First-principles data

According to SevenNet-0 (machine-learned potential), W7Ru in C2/m, monoclinic has a lowest optical phonon at the zone centre (negative if imaginary) of 47.32 cm⁻¹.
At the HSEsol level, Zr2N in I41/amd (+3% biaxial strain in the (001) plane) shows a lowest optical phonon at the zone centre (negative if imaginary) of 168.5 cm⁻¹.
According to SevenNet-l3i5+D3(BJ) (machine-learned potential), Ge2SSe3 in Cm, monoclinic (ε_biax = -1.2% in the (001) plane) (remark: doubtful: it relaxed to a cell whose proportions differ from the given one's by over 8%) has a lowest optical phonon at the zone centre (negative if imaginary) of 58.30 cm⁻¹.
According to DFT-PBEsol, černýite (Cu2CdSnS4) ([100] axis strained by +3.6%, remaining dimensions unchanged) has a lowest optical phonon at the zone centre (negative if imaginary) of 61.40 cm⁻¹.
At the MACE-MPA-0 (machine-learned potential) level, BaCaCu2AsP in C2/m, monoclinic shows a lowest optical phonon at the zone centre (negative if imaginary) of 74.28 cm⁻¹.
According to r2SCAN+D3(BJ)-ATM, InAl3PAs3 in Pmm2 (-3% uniaxial strain along [010]) has a lowest optical phonon at the zone centre (negative if imaginary) of 59.05 cm⁻¹, a mean electronic relative permittivity of 8.630 and a long-wavelength refractive index (mean over directions) of 2.938.
According to PET-OMat-S (machine-learned potential), ScZnIn2 in Cmcm has a lowest optical phonon at the zone centre (negative if imaginary) of 45.04 cm⁻¹.
At the HSEsol level, NaAuS3 in C2/c shows a lowest optical phonon at the zone centre (negative if imaginary) of -27.42 cm⁻¹.
According to DFT-PBEsol, Sn2Ge3S2Te3 in Cm, monoclinic ([100] axis strained by +1%, remaining dimensions unchanged) has a lowest optical phonon at the zone centre (negative if imaginary) of 37.50 cm⁻¹.
At the DFT-PBEsol level, V2CN in P3m1, trigonal (in the Ta2CN lattice) shows a lowest optical phonon at the zone centre (negative if imaginary) of 144.1 cm⁻¹.
According to PET-OMat-S (machine-learned potential), Re4S4Te3Se in R3m (-0.5% biaxial strain in the (0001) plane) has a lowest optical phonon at the zone centre (negative if imaginary) of 87.94 cm⁻¹.
According to MACE-MPA-0 (machine-learned potential), Zn3BeN2O in P4/mmm, tetragonal has a lowest optical phonon at the zone centre (negative if imaginary) of 94.08 cm⁻¹.
At the DFT-r2SCAN level, NiCo2Sn2 in P-6m2, hexagonal (remark: not the ground state) shows a lowest optical phonon at the zone centre (negative if imaginary) of 57.27 cm⁻¹.
At the DFT-HSE06 level, ZrCuSiAs-type LaZnAsO shows a lowest optical phonon at the zone centre (negative if imaginary) of 57.50 cm⁻¹.
According to DFT-r2SCAN, greenockite (CdS) (+1% axial strain in the [0001] direction) has a lowest optical phonon at the zone centre (negative if imaginary) of 42.65 cm⁻¹, a mean lattice thermal conductivity at 300 K of 14.98 W/(m K), a lattice thermal conductivity across the c axis at 300 K of 14.59 W/(m K), a lattice thermal conductivity along the c axis at 300 K of 15.77 W/(m K) and a mean lattice thermal conductivity at 300 K with a single isotope of each element of 15.76 W/(m K). In experiments on unstrained CdS (P63mc), the thermal conductivity is 20 W/(m K) (300 K, approximate). In experiments on unstrained CdS (greenockite, P63mc), the thermal conductivity is 14 W/(m K) (in the basal plane). In experiments on unstrained CdS (wurtzite, P63mc), the thermal conductivity is 0.2 W/(cm K) (along c).
At the optPBE-vdW level, Rb2InLaS4 in P2/m shows a lowest optical phonon at the zone centre (negative if imaginary) of 53.84 cm⁻¹.